[HSE06] SrAmO4 [Pbcm]: calculated bandgap = 1.66 eV
[r2SCANh] Ba2Nb2O7 [C2/m], pressure: 12 GPa: calculated bandgap = 4.08 eV
[evGW0@PBEsol] Mg2ZnO3 [I4/mmm], -1.2% uniaxial deformation along [110] (remark: doubtful: differences from other cells or methods may come from unequal k-meshes, smearings or other settings): calculated bandgap = 4.90 eV
[HSE06] pyrophanite (MnTiO3) [R-3]: calculated bandgap = 3.58 eV
[HSE06] LuTaO4 [I41/a]: calculated bandgap = 6.03 eV
[HSE06] C32H34N4O2 [P-1]: calculated bandgap = 1.93 eV
[r2SCAN] 2H delafossite CuCrO2, ε_biax = -1.5% in the (0001) plane: calculated bandgap = 1.71 eV; vs experiment: unstrained CuCrO2 (R-3m): band gap = 3.2 eV
[DD-r2SCANH] ThSe2Cl2 [C2/m], -1.5% biaxial strain in the (001) plane: calculated bandgap = 2.65 eV